With DFT-r2SCAN, we obtain for Mn<sub>4</sub>RhS<sub>8</sub> (manganese rhodium sulfide) (No. 12) a rms displacement along one axis at 298 K (Mn) of 0.087 Å, a rms displacement along one axis at 298 K (Rh) of 0.075 Å and a rms displacement along one axis at 298 K (S) of 0.086 Å.
With DFT-r2SCAN, we obtain for La<sub>2</sub>Rh<sub>4</sub>AsP<sub>3</sub> (No. 115) an elastic constant (C11) of 207 GPa, an elastic constant (C12) of 89.8 GPa, an elastic constant (C13) of 131 GPa, an elastic constant (C33) of 239 GPa, an elastic constant (C44) of 81.8 GPa and an elastic constant (C66) of 43.0 GPa.
With r2SCAN+rVV10, we obtain for Ca<sub>2</sub>BiF (calcium bismuth fluoride) (No. 14) a highest phonon frequency of 379 cm-1, a highest longitudinal phonon frequency at gamma of 370 cm-1, a mean phonon frequency of 172 cm-1, a Debye temperature of the mean phonon frequency of 329 K, a widest phonon gap of 0 cm-1 and a zero point energy of 31.9 meV/atom.
Calculations on Y<sub>2</sub>NiSi (yttrium nickel silicide) (No. 11) with DFT-r2SCAN yield a bulk modulus of 81 GPa.
Calculations on P at the Sb position in Sr<sub>3</sub>BSbO<sub>3</sub> (No. 194) (substituted fraction x = 1/6) with DFT-HSE06 (remark: doubtful: it includes the strain energy of another functional's geometry) yield a substitution energy of 0.32 eV.
With r2SCAN+rVV10 shifted to the HSE06 gap, we obtain for C<sub>13</sub>H<sub>9</sub>NOS (No. 4) a refractive index at long wavelengths of 1.96, an electronic permittivity of 3.83, a refractive index at 589 nm of 2.06, a birefringence at long wavelengths of 0.596, a birefringence at 589 nm of 0.706 and a Abbe number of 10.
With PBEsol+DMFT at 600 K with a fixed double counting, paramagnetic, we obtain for CrFeP (chromium iron phosphide) (No. 62) a paramagnet's gap by DMFT of 0.0 eV, a largest instantaneous local moment along one axis by DMFT of 2.61 μB and a paramagnet's largest lasting local moment along one axis by DMFT of 1.78 μB.
Calculations on the (10-11) surface of Ni3Pd2 (R-3m) (ending in half a plane of Ni over Pd, Ni and Ni) with DFT-r2SCAN yield a moment within spheres of topmost atoms (Ni) of 0.91 μB.
With DFT-r2SCAN, we obtain for MnRh<sub>4</sub>Al<sub>3</sub> intermetallic (No. 139) an interband ε2 (0.5 eV) of 19, an interband ε2 (0.75 eV) of 25, an interband ε2 (1 eV) of 26, an interband ε2 (1.25 eV) of 25, an interband ε2 (1.5 eV) of 22 and an interband ε2 (2 eV) of 17.
With rVV10, we obtain for an isolated sheet of NbW<sub>4</sub>S<sub>10</sub> (niobium tungsten sulfide) (No. 8) (2-layer slab) a cleavage energy of 0.51 J/m².
Calculations on PbCd2ZnF8 (P2/m) with DFT-r2SCAN yield an electrons per atom (filled shells, Pb 6s) of 1.9, a band centre from the valence band top (filled shells, Pb 6s) of -4.39 eV, an electrons per atom (filled shells, Pb 6p) of 0.6, a band centre from the valence band top (filled shells, Pb 6p) of -3.48 eV, an electrons per atom (filled shells, Cd 4d) of 10 and a band centre from the valence band top (filled shells, Cd 4d) of -5.92 eV.
With DFT-r2SCAN, we obtain for Ba4PdIn3 (Pmm2) a magnetisation of 0.027 T and a spin polarisation at Fermi level of 12 %.
Calculations on Ti<sub>3</sub>V<sub>3</sub>MoFe intermetallic (No. 146) (superlattice, 1/1 stacking) with DFT-HSE06 yield a formation energy of 0.20 eV per atom.
With MACE-MPA-0 (machine-learned potential), we obtain for Ba2TiO2S2 (P21/m) a volume of 24.4 Å³ per atom.
With DFT-r2SCAN, we obtain for Zr<sub>4</sub>CoZn intermetallic (No. 124) a states at the Fermi level per eV per atom of its element (Zr 4d) of 1.42, a states at the Fermi level per eV per atom of its element (Co 3d) of 0.71 and a states at the Fermi level per eV per atom of its element (Zn 3d) of 0.024.
With WC, we obtain for RhSn intermetallic (No. 12) a density of states within about 0.2 eV of the Fermi level of 0.274 states/eV per atom and a mean Fermi velocity of 4.377 10⁵ m/s.
With r2SCAN+rVV10, we obtain for Cs2AgCmBr6 (Fm-3m) an energy above hull of 3 meV/atom, a cohesive energy of 3.55 eV/atom, a density of 5.12 g/cm³, a net moment of 0.00 μB per formula unit and a formation energy with spin-orbit coupling of -1.759 eV/atom.
With r2SCAN+U+rVV10, we obtain for Co<sub>5</sub>MnO<sub>12</sub> (cobalt manganese oxide) (No. 12) a mean Bader charge (Co) of 1.68 e, a mean Bader charge (Mn) of 2.00 e and a mean Bader charge (O) of -0.87 e.
With DFT-r2SCAN, we obtain for CePt<sub>2</sub>AlSi (cerium platinum aluminum silicide) (No. 129) a states at the Fermi level of 0.66 per eV per atom.
Calculations on Cu2HgSnSeS3 (Cm) with r2SCAN+SOC (remark: The undoped crystal's own electrons and holes change the coefficient by 10 μV/K or more up to 10¹⁹ per cm³ at 300 K, up to 10²⁰ at 600 K and up to 10²⁰ at 900 K, and the second set's often at heavier doping and lower temperature too. Those values, of which some even have their sign reversed, hang on the gap, and on giving electrons and holes the same relaxation time. r2SCAN usually makes a gap too narrow. HSE06 gives these bands a gap of 0.62 eV) yield a undoped Seebeck coefficient (300 K) of -71 μV/K, a undoped Seebeck coefficient (600 K) of -50 μV/K and a undoped Seebeck coefficient (900 K) of -49 μV/K.
With DFT-r2SCAN, we obtain for the (10-12) surface of SrBi2O6 (P-31m) a surface energy of 1.03 J/m².
With DFT-r2SCAN, we obtain for Sm<sub>5</sub>Si<sub>3</sub>C (No. 193) an interband ε2 (3 eV) of 9.5 and an interband ε2 (5 eV) of 10.
Calculations on a Mg vacancy in MgBeSe<sub>2</sub> (magnesium beryllium selenide) (No. 122) (at the allowed chemical potentials that minimize its formation energy) with r2SCAN with HSE06 band edges (remark: further charges may be stable) yield a formation energy with Fermi level at valence band top (charge +2) of 0.72 eV, a formation energy with Fermi level at valence band top (charge 0) of 2.14 eV, a formation energy with Fermi level at valence band top (charge -1) of 2.86 eV and a formation energy with Fermi level at valence band top (charge -2) of 4.65 eV.
Calculations on BaSrO<sub>2</sub> (barium strontium oxide) (No. 123) with GW (G₀W₀@r2SCAN) yield a calculated least direct gap of 4.23 eV, a quasiparticle weight at valence top of 0.76, a quasiparticle weight at conduction bottom of 0.84, a calculated band gap with spin-orbit coupling of 4.11 eV and a calculated least direct gap with spin-orbit coupling of 4.12 eV.